Calculated properties

TiB (210) covered by Na (110) was studied in r2SCAN+rVV10, where its ideal work of separation equals 1.19 J/m^2, its adhesion work (no more than twice the surface energy of the metal) equals 0.53 J/m^2, its wetting angle equals 0 deg and its interface distance d_int equals 2.35 angstrom. NiPdIn2 (space group P4/mmm, no. 123) was studied in r²SCAN, where its C11 equals 166 GPa, its C12 equals 117 GPa, its C13 equals 124 GPa, its C33 equals 161 GPa, its C44 equals 63.3 GPa and its C66 equals 62.7 GPa. Within r²SCAN, Ba2RhPtIn4 (space group Amm2, no. 38) is found to have a C44 of 23.9 GPa, a C55 of 26.0 GPa and a C66 of 46.0 GPa. Within r²SCAN, In6N3PAs2 (space group P31m, no. 157) (under 4 GPa pressure) is found to have a minimum optical phonon frequency ω_min at the Γ point (imaginary modes negative) of 49.04 cm-1. Within r²SCAN, Ni7Sn (space group P-6m2, no. 187) is found to have a theoretical band gap of 0.00 eV. Within r²SCAN, BaSrGeO4 (space group P212121, no. 19) (remark: signs depend on the cell's orientation) is found to have an e14 component of the piezoelectric stress tensor of -0.07 C m⁻², an e25 component of the piezoelectric stress tensor of -0.01 C m⁻² and an e36 component of the piezoelectric stress tensor of 0.15 C m⁻². Within r2SCAN + spin-orbit coupling, CoNiIrGa (space group F-43m) is found to have an orbital moment per Co atom (M ∥ a) of 0.025 μB, an orbital moment per Ni atom (M ∥ a) of 0.050 μB, an orbital moment per Ir atom (M ∥ a) of 0.022 μB and an orbital moment per Ga atom (M ∥ a) of 0.003 μB. Zn2Cr2O7 (space group C2/c) was studied in HSE, where its theoretical band gap equals 1.59 eV. Within r2SCAN shifted to the HSE06 gap, LiAlSe2 (space group Pna21, no. 33) is found to have a refractive index along the a axis at 589 nm of 2.25, a refractive index along the b axis at 589 nm of 2.24 and a refractive index at 589 nm for light polarized along c of 2.26. C2H8CdN4O8Re2S2 (space group P-1, no. 2) was studied in r2SCAN+rVV10, where its Cd 4d orbital occupancy per atom equals 10, its centre of gravity of the occupied Cd 4d states with respect to the top of the valence band equals -7.13 eV, its Re 5d orbital occupancy per atom equals 3.9, its centre of gravity of the occupied Re 5d states with respect to the top of the valence band equals -5.31 eV, its C 2p orbital occupancy per atom equals 1.9 and its centre of gravity of the occupied C 2p states with respect to the top of the valence band equals -5.85 eV. Within r²SCAN, SrYCuSe2S (space group Cmcm, no. 63) is found to have a modulus of rigidity of 32.6 GPa, a tensile modulus of 82.3 GPa, a Poisson's ratio ν of 0.26, a theoretical density of 5.11 g cm⁻³, a B of 57.4 GPa and an AU of 0.61. Within r2SCAN+U, NaTiF4 (space group Pbcn, no. 60) is found to have a Ti quadrupolar coupling constant CQ (absolute value) of 16.0 MHz and a highest Ti NQR frequency of 3.42 MHz. The (001) surface of BaRh2Si2 (space group P21/c) (ending in Si over Rh and Si) was studied in r²SCAN, where its scalar surface stress ½ Tr f (positive if tensile) equals 0.2 N/m. monoclinic Sr2MnMoO6 was studied in r2SCAN+U, where its theoretical density equals 5.46 g cm⁻³ and its decomposition energy ΔEd (compound minus competing phases) equals -14 meV per atom. When Sr2MnMoO6 ((NH4)3FeF6 type, Fm-3m) is measured, the density is 5.516 g/cm³ (X-ray density). Within GGA-PBEsol, Rb4SiCN4 (space group C2/m, no. 12) is found to have a volume of 22.3 Å3/atom. RbN3 (112)/Sm2O2Te (103) was studied in r2SCAN+rVV10, where its ideal work of separation equals 0.60 J/m^2, its shortest interatomic distance across the interface equals 2.57 angstrom and its interfacial dipole energy equals -1.81 eV.